Calculated properties

Within PBEsol, tetragonal ZrRuAg2 intermetallic [P4/mmm] is found to have a bulk resistivity × MFP, basal plane of 53.59 10⁻¹⁶ Ω m², a product of resistivity and electron mean free path along the c direction of 37.58 10⁻¹⁶ Ω m², a VRH Poisson's ratio of 0.306, a polycrystalline longitudinal sound velocity of 5.083 km/s, an isotropic aggregate V_S of 2.688 km/s and a Debye temperature Θ_D from the average sound velocity of 351.8 K.
Within r²SCAN, tetragonal ordered Mo0.25W0.75 [P4/mmm] is found to have a bulk resistivity × MFP, basal plane of 8.905 10⁻¹⁶ Ω m² and a product of resistivity and electron mean free path along the c direction of 8.761 10⁻¹⁶ Ω m².
Within r²SCAN+SOC, tetragonal TiIn intermetallic [P4/mmm] is found to have a bulk resistivity × MFP, basal plane of 10.86 10⁻¹⁶ Ω m² and a product of resistivity and electron mean free path along the c direction of 16.33 10⁻¹⁶ Ω m².
tetragonal TiPtRu2 intermetallic [P4/mmm] was studied in r²SCAN, where its bulk resistivity × MFP, basal plane equals 5.798 10⁻¹⁶ Ω m² and its product of resistivity and electron mean free path along the c direction equals 6.684 10⁻¹⁶ Ω m².
tetragonal Ti4IrRh intermetallic [P4/mmm] was studied in PBEsol, where its bulk resistivity × MFP, basal plane equals 13.20 10⁻¹⁶ Ω m², its product of resistivity and electron mean free path along the c direction equals 21.15 10⁻¹⁶ Ω m², its VRH Poisson's ratio equals 0.276, its polycrystalline longitudinal sound velocity equals 5.926 km/s, its isotropic aggregate V_S equals 3.295 km/s and its Debye temperature Θ_D from the average sound velocity equals 444.2 K.
tetragonal Ir3In intermetallic [I4/mmm] was studied in r²SCAN, where its bulk resistivity × MFP, basal plane equals 18.76 10⁻¹⁶ Ω m² and its product of resistivity and electron mean free path along the c direction equals 30.02 10⁻¹⁶ Ω m².
Within r²SCAN, tetragonal Pt2CdGa intermetallic [P4/mmm] is found to have a bulk resistivity × MFP, basal plane of 14.38 10⁻¹⁶ Ω m² and a product of resistivity and electron mean free path along the c direction of 10.86 10⁻¹⁶ Ω m².
rhombohedral AgCu intermetallic [R-3m] was studied in r²SCAN, where its bulk resistivity × MFP, basal plane equals 7.623 10⁻¹⁶ Ω m² and its product of resistivity and electron mean free path along the c direction equals 8.133 10⁻¹⁶ Ω m².
hexagonal RuCu3 intermetallic [P-6m2] was studied in PBEsol, where its bulk resistivity × MFP, basal plane equals 5.253 10⁻¹⁶ Ω m², its product of resistivity and electron mean free path along the c direction equals 11.77 10⁻¹⁶ Ω m², its VRH Poisson's ratio equals 0.351, its polycrystalline longitudinal sound velocity equals 5.388 km/s, its isotropic aggregate V_S equals 2.582 km/s and its Debye temperature Θ_D from the average sound velocity equals 376.9 K.
Within vdW-DF2, rhombohedral TiHfCN [R3m] (on the lattice of VTiCN) is found to have a bulk resistivity × MFP, basal plane of 8.874 10⁻¹⁶ Ω m² and a product of resistivity and electron mean free path along the c direction of 8.177 10⁻¹⁶ Ω m².